At the DFT-r2SCAN level, Mg2AuIn (space group P4/mmm) shows a states at Fermi level with spin-orbit coupling of 0.32 per eV per atom.